DFT results

We ran r2SCAN+D3(BJ) on Mg2Al2S2Se3 (space group P-3m1, no. 164) (-4.5% uniaxial deformation along [1-100], cell otherwise fixed) and found that its energy relative to the unstrained structure is 15.98 meV/atom and its σ_uniaxial (tensile > 0) is -5.355 GPa.
When RbInO2 (space group R-3m) (+3% uniaxial strain along [0001], other dimensions held) is calculated with BEEF-vdW, the energy relative to the unstrained structure is 6.203 meV/atom and the σ_uniaxial (tensile > 0) is 4.214 GPa.
We ran MACE-MPA-0 (machine-learned potential) on ε-cobalt monosilicide (+2% uniaxial deformation along [111], cell otherwise fixed) and found that its energy relative to the unstrained structure is 5.504 meV/atom and its σ_uniaxial (tensile > 0) is 7.954 GPa.
We ran PET-OMat-S (machine-learned potential) on VAu4 (space group C2/m, no. 12) (biaxially strained by -1.6% in the (001) plane) and found that its energy relative to the unstrained structure is 3.908 meV/atom and its mean biaxial stress (tension positive) is -2.336 GPa.
We ran CHGNet 0.3.0 (machine-learned potential) on YGe3 (space group Cmcm, no. 63) (under uniaxial strain of +1% in the [010] direction) and found that its energy relative to the unstrained structure is 0.209 meV/atom and its σ_uniaxial (tensile > 0) is 0.350 GPa.
We ran PET-OMAD-S (machine-learned potential) on Y6InBiO2 (space group Fm-3m) (-0.5% uniaxial strain along [110]) and found that its energy relative to the unstrained structure is 0.173 meV/atom and its σ_uniaxial (tensile > 0) is -0.558 GPa.
We ran DFT-r2SCAN on ZrNbSe4 (space group I-4m2, no. 119) (under uniaxial strain of -0.5% in the [001] direction) and found that its energy relative to the unstrained structure is 0.086 meV/atom and its σ_uniaxial (tensile > 0) is -0.314 GPa.
When 15R-silicon carbide (biaxially strained by +1.6% in the (11-20) plane) is calculated with MACE-MPA-0 (machine-learned potential), the energy relative to the unstrained structure is 8.544 meV/atom and the mean biaxial stress (tension positive) is 7.947 GPa.
When TaTe4 (space group P4/mcc) (+3.38% shear strain between [110] and [001]) is calculated with DFT (LDA), the energy relative to the unstrained structure is 0.979 meV/atom and the shear stress σs is 0.353 GPa.
We ran PET-OMat-S (machine-learned potential) on scheelite-type yttrium orthovanadate (space group I41/a, no. 88) (biaxially strained by -1.2% in the (100) plane) and found that its energy relative to the unstrained structure is 2.261 meV/atom and its mean biaxial stress (tension positive) is -2.473 GPa.
We ran PBEsol+D3(BJ) on Na2AgCl3 (space group Immm, no. 71) (biaxially strained by +2% in the (001) plane, cell otherwise fixed) and found that its energy relative to the unstrained structure is 3.731 meV/atom and its mean biaxial stress (tension positive) is 1.588 GPa.
When SiC2N4 (space group Pn-3m) (+3% biaxial strain in the (001) plane, other dimensions held) is calculated with CHGNet 0.3.0 (machine-learned potential), the energy relative to the unstrained structure is 19.28 meV/atom and the mean biaxial stress (tension positive) is 4.548 GPa.
When chalcopyrite AgGaS2 (space group I-42d) (+3% uniaxial strain along [100], other dimensions held) is calculated with MACE-MPA-0+D3(BJ) (machine-learned potential), the energy relative to the unstrained structure is 4.640 meV/atom and the σ_uniaxial (tensile > 0) is 2.293 GPa.
When HfSn4S8Se2 (space group C2/m) (+3% biaxial strain in the (001) plane, other dimensions held) is calculated with rev-vdW-DF2, the energy relative to the unstrained structure is 14.36 meV/atom and the mean biaxial stress (tension positive) is 3.136 GPa.
When Ti3Si5C8 (space group P3m1, no. 156) (biaxially strained by -2% in the (11-20) plane) is calculated with MACE-MPA-0 (machine-learned potential), the energy relative to the unstrained structure is 8.648 meV/atom and the mean biaxial stress (tension positive) is -6.029 GPa.
When Ga2Se2S (space group Cm, no. 8) (biaxially strained by -1.5% in the (100) plane) is calculated with PET-OMAD-S+D3(BJ) (machine-learned potential), the energy relative to the unstrained structure is 4.313 meV/atom and the mean biaxial stress (tension positive) is -2.254 GPa.
When hcp Al (space group P63/mmc) (+1.6% uniaxial strain along [0001], other dimensions held) is calculated with DFT-r2SCAN (remark: doubtful: the k-mesh, or the interpolation on it, may be too coarse), the energy relative to the unstrained structure is 2.943 meV/atom and the σ_uniaxial (tensile > 0) is 2.958 GPa.
We ran PET-OMat-S (machine-learned potential) on CdHg4Se3Te2 (space group Imm2, no. 44) (biaxially strained by +1.6% in the (001) plane, cell otherwise fixed) and found that its energy relative to the unstrained structure is 4.065 meV/atom and its mean biaxial stress (tension positive) is 1.203 GPa.
We ran DFT-r2SCAN on ZnCd2C3N6 (space group C2/m, no. 12) (biaxially strained by -1% in the (010) plane) and found that its energy relative to the unstrained structure is 1.756 meV/atom and its mean biaxial stress (tension positive) is -2.304 GPa.
We ran DFT (LDA) on W3Se2Te4 (space group P-6m2, no. 187) (under uniaxial strain of -2.4% in the [0001] direction) and found that its energy relative to the unstrained structure is 2.305 meV/atom and its σ_uniaxial (tensile > 0) is -1.269 GPa.
When YHBrI (space group P63mc, no. 186) (under uniaxial strain of -2% in the [0001] direction) is calculated with rVV10, the energy relative to the unstrained structure is 1.176 meV/atom and the σ_uniaxial (tensile > 0) is -0.796 GPa.
When BeMgZn2S4 (space group P-42m) (-1.5% biaxial strain in the (100) plane) is calculated with DFT-r2SCAN, the energy relative to the unstrained structure is 2.718 meV/atom and the mean biaxial stress (tension positive) is -1.564 GPa.
We ran PET-OMat-S+D3(BJ) (machine-learned potential) on RbVBr6 (space group F-43m, no. 216) (under uniaxial strain of +3% in the [001] direction) and found that its energy relative to the unstrained structure is 0.656 meV/atom and its σ_uniaxial (tensile > 0) is 0.202 GPa.
We ran DFT-PBEsol on delafossite silver aluminum oxide (space group R-3m, no. 166) (biaxially strained by -0.75% in the (10-10) plane) and found that its energy relative to the unstrained structure is 1.884 meV/atom and its mean biaxial stress (tension positive) is -3.365 GPa.
We ran EAM (force field) on PtAg3Cu4 (space group Pmm2) (+1.5% biaxial strain in the (100) plane) and found that its energy relative to the unstrained structure is 1.384 meV/atom and its mean biaxial stress (tension positive) is 0.942 GPa.
We ran PET-MAD-S 1.6 (machine-learned potential) on alpha-Sn (space group Fd-3m) (-1% biaxial strain in the (111) plane) and found that its energy relative to the unstrained structure is 1.768 meV/atom and its mean biaxial stress (tension positive) is -0.812 GPa.
When In5AlP4Sb2 (space group Cm, no. 8) (+1% uniaxial deformation along [010], cell otherwise fixed) is calculated with optPBE-vdW, the energy relative to the unstrained structure is 0.786 meV/atom and the σ_uniaxial (tensile > 0) is 0.880 GPa.
We ran PET-MAD-S 1.6 (machine-learned potential) on Ti3Ta2NbGe4 (space group Amm2, no. 38) (biaxially strained by -2% in the (001) plane) and found that its energy relative to the unstrained structure is 11.44 meV/atom and its mean biaxial stress (tension positive) is -5.839 GPa.
We ran PBE0 on BaCu2GeSe4 (space group I222, no. 23) (biaxially strained by -1.5% in the (001) plane) and found that its energy relative to the unstrained structure is 2.463 meV/atom and its mean biaxial stress (tension positive) is -1.006 GPa.
When stannite-type CZGSe (biaxially strained by +0.75% in the (110) plane) is calculated with DFT-r2SCAN, the energy relative to the unstrained structure is 0.952 meV/atom and the mean biaxial stress (tension positive) is 0.926 GPa.
When copper(I) oxide (space group Pn-3m, no. 224) (applied [110]–[001] shear of +4.5%) is calculated with DFT-r2SCAN, the energy relative to the unstrained structure is 0.542 meV/atom and the shear stress σs is 0.310 GPa.
We ran r2SCANh on antimony(III) telluride (space group R-3c, no. 167) (under uniaxial strain of +1% in the [1-100] direction) and found that its energy relative to the unstrained structure is -4.890 meV/atom and its σ_uniaxial (tensile > 0) is -0.242 GPa.